{"formula": "tetragonal Ba₂SrPt₄Sb₃", "sg": "P-4m2, tetragonal", "xc": "r2SCAN+rVV10", "cell volume V (Z = 1) [Å³]": 251.0, "volume per atom [Å³]": 25.10}
{"formula": "InGa3AsBi3", "sg": "R3m", "xc": "PET-OMAD-S (machine-learned potential)", "cell volume V (hexagonal axes) [Å³]": 739.7, "number of formula units Z": 3}
{"formula": "rhombohedral ZnCoCr₃AlSe₈", "sg": "R3m, rhombohedral", "xc": "MACE-MPA-0 (machine-learned potential)", "remark": "not the ground state", "cell volume V (hexagonal axes) [Å³]": 874.6, "number of formula units Z": 3}
{"formula": "tetragonal Fe₂CoB", "sg": "I-4, tetragonal", "xc": "r²SCAN", "cell volume V (32 atoms) [Å³]": 307.8}
{"formula": "HgZn3Te4", "sg": "P3m1", "xc": "Stillinger-Weber (force field)", "cell volume V (8 atoms) [Å³]": 237.0}
{"formula": "orthorhombic Mg₂AgH₅", "sg": "Cmcm, orthorhombic", "xc": "HSE", "cell volume V (Z = 4) [Å³]": 350.4}
{"formula": "tetragonal ZrNi₉Sb₂", "sg": "P4/mmm, tetragonal", "xc": "r²SCAN", "cell volume V [Å³]": 151.9, "number of atoms in the cell": 12}
{"formula": "orthorhombic LaCuAl", "sg": "Imm2, orthorhombic", "xc": "r²SCAN", "cell volume V (Z = 4) [Å³]": 263.2}
{"formula": "In4Ga2Se5S", "sg": "P3m1", "xc": "PET-OMat-S+D3(BJ) (machine-learned potential)", "cell volume V (Z = 1) [Å³]": 325.9}
{"formula": "orthorhombic La₂Co₂O₅", "sg": "Ima2, orthorhombic", "xc": "HSE", "cell volume V (Z = 4) [Å³]": 491.0, "volume per atom [Å³]": 13.64}
{"formula": "rhombohedral HfWTi₂C₄", "sg": "R3m, rhombohedral", "xc": "GGA-PBEsol", "cell volume V (hexagonal axes) [Å³]": 252.6, "number of formula units Z": 3}
{"formula": "tetragonal Li₄La₃Cu", "sg": "P4/mmm, tetragonal", "xc": "r²SCAN", "cell volume V [Å³]": 195.4, "number of atoms in the cell": 8}
{"formula": "B19 TiPd", "sg": "Pmma", "xc": "EAM (force field)", "cell volume V (4 atoms) [Å³]": 66.58}
{"formula": "monoclinic Y₃Pd₂Ge₄", "sg": "C2/m, monoclinic", "xc": "r²SCAN", "cell volume V (Z = 2) [Å³]": 371.5}
{"formula": "rhombohedral SbAsTeSe₂", "sg": "R3m, rhombohedral", "xc": "HSE06+D3", "cell volume V (hexagonal axes, Z = 3) [Å³]": 373.8}
{"formula": "rhombohedral lanthanum aluminium oxide", "xc": "GGA-PBEsol", "cell volume V (hexagonal axes, Z = 6) [Å³]": 323.7, "volume per atom [Å³]": 10.79}